Computed values

With r2SCAN+rVV10, we obtain for Ba₅Pd₃Sn₂ [#63] a unit cell volume of 1374 Å³ and a number of atoms in the cell of 40.

Calculations on GeHf₃O₈ [#71] with WC yield a cell volume of 282.6 Å³ and a number of atoms in the cell of 24.

With r2SCAN+rVV10, we obtain for KInTe₂ [#156] a unit cell volume (Z = 1) of 154.5 Å³.

With PET-OMAD-S+D3(BJ) (machine-learned potential), we obtain for TiSn₄S₈Se₂ [#12] a volume of the unit cell of 625.5 Å³, a number of formula units Z of 2 and a volume per atom of 20.85 Å³.

With r2SCAN, we obtain for ZrSi2-type HfGe₂ a volume of the conventional unit cell of 213.2 Å³, a number of formula units Z of 4 and a volume per atom of 17.77 Å³.

Calculations on demicheleite-(Cl) (BiSCl) with revPBE+D3 yield a volume of the conventional unit cell (Z = 4) of 295.2 Å³.

With PBE, we obtain for SnC₂O₆ [#21] a unit cell volume (Z = 2) of 222.3 Å³.

Calculations on Rh₃Ag [#123] with PBEsol yield a unit cell volume of 57.12 Å³, a number of atoms in the cell of 4 and a volume per atom of 14.28 Å³.

With rev-vdW-DF2, we obtain for ScBN₂ [#38] a cell volume (32 atoms) of 313.7 Å³ and a volume per atom of 9.802 Å³.

With r2SCAN, we obtain for Ta₃Ru₈Sn₅ [#65] a cell volume V (64 atoms) of 1029 Å³.

With r2SCAN+rVV10, we obtain for CsNa₂TlI₄ [#10] a volume of the conventional unit cell (8 atoms) of 321.8 Å³.

With revPBE, we obtain for wurtzite BeO a cell volume of 28.60 Å³ and a number of atoms in the cell of 4.

Calculations on Mn₄AlC [#97] with r2SCAN yield a unit-cell volume (Z = 2) of 118.5 Å³ and a volume per atom of 9.876 Å³.

Calculations on KEuSiS₄ [#4] with optB88-vdW yield a volume of the unit cell (Z = 2) of 350.8 Å³.

Calculations on Ni₃OF₅ [#31] with r2SCAN+U yield a conventional cell volume (Z = 2) of 198.4 Å³.

Calculations on BaSnCO [P3m1] with PW91 yield a conventional cell volume (Z = 1) of 84.52 Å³.

Calculations on NiAgCu4 [P-3m1] with PBEsol yield a conventional cell volume of 72.95 Å³, a number of atoms in the cell of 6 and a volume per atom of 12.16 Å³.

With r2SCAN, we obtain for Ru₅NiGe₃Si₃ [#44] a volume of the unit cell (Z = 2) of 309.6 Å³.

With rSCAN, we obtain for wurtzite AlSb [P63mc] a volume of the unit cell of 117.6 Å³, a number of atoms in the cell of 4 and a volume per atom of 29.40 Å³.

Calculations on Nd2MgIr2 [P4/mbm] with r2SCAN yield a volume of the conventional unit cell (10 atoms) of 228.3 Å³ and a volume per atom of 22.83 Å³.

Calculations on CaTe₂O₅ [#60] with r2SCAN yield a volume of the unit cell (Z = 4) of 559.0 Å³.

Calculations on PbFBr [#129] with PBEsol yield a volume of the unit cell of 129.6 Å³ and a number of formula units Z of 2.

With r2SCAN, we obtain for MoCoNi₁₄ [#38] a volume of the unit cell of 346.9 Å³, a number of atoms in the cell of 32 and a volume per atom of 10.84 Å³.

Calculations on Sc₃MgO [#221] with vdW-DF-C09 yield a unit cell volume of 88.27 Å³, a number of atoms in the cell of 5 and a volume per atom of 17.65 Å³.

With MACE-MPA-0 (machine-learned potential), we obtain for Sc₄BiS₃ [#47] a cell volume (8 atoms) of 161.5 Å³ and a volume per atom of 20.18 Å³.

With r2SCAN, we obtain for MnAuSe₄ [#10] a cell volume of 139.6 Å³ and a number of atoms in the cell of 6.

With r2SCAN+rVV10, we obtain for MoNOF₇ [#2] a unit cell volume (20 atoms) of 249.6 Å³.

Calculations on TiNi2Au [Fm-3m] with EAM (force field) yield a unit cell volume (16 atoms) of 226.8 Å³.

Calculations on CuMg₂InSe₄ [#8] with r2SCAN+rVV10 yield a conventional cell volume of 402.1 Å³ and a number of atoms in the cell of 16.

Calculations on Ti4GePN2 [P-6m2] with HSE06 yield a unit cell volume of 98.14 Å³, a number of atoms in the cell of 8 and a volume per atom of 12.27 Å³.

With RPBE, we obtain for HfNbN₂ [#123] a unit cell volume (4 atoms) of 46.02 Å³ and a volume per atom of 11.51 Å³.

Calculations on β-SrCN₂ with rev-vdW-DF2 yield a conventional cell volume (hexagonal axes) of 208.9 Å³ and a number of formula units Z of 3.